{"formula": "SbCrO₃", "sg": "R3c, #161", "xc": "HSE06", "remark": "doubtful", "volume of the conventional unit cell (hexagonal axes, Z = 6) [Å³]": 372.9}
{"formula": "Sb₅Ga₃As₈", "sg": "Pmm2, #25", "xc": "r2SCAN", "volume of the conventional unit cell [Å³]": 444.5, "number of atoms in the cell": 16}